DFT-HSE06 run on GdScO₃ (gadolinium scandium oxide) [R-3] finished: theoretical band gap = 5.99 eV
r2SCAN+U+rVV10 run on CaCl₆CrRb [P-31c] finished: field gradient Vzz (Rb) = -2.45 ×10²¹ V/m², field gradient's asymmetry (Rb) = 0.00, quadrupole coupling size (Rb) = 7.90 MHz, highest NQR line (Rb) = 3.95 MHz, field gradient Vzz (Ca) = 1.43 ×10²¹ V/m², field gradient's asymmetry (Ca) = 0.00
DFT-r2SCAN run on FeGeK₂Te₄ [I-42m] (remark: doubtful) finished: lowest optical phonon at the zone centre (negative if imaginary) = -302.8 cm⁻¹
r2SCAN on a learned potential's paths run on monoclinic Cu2SiS3 [Cc], Cu migration by the interstitial mechanism, charge: 1, path: the easiest that leads in all three directions finished: migration barrier in all three directions = 0.25 eV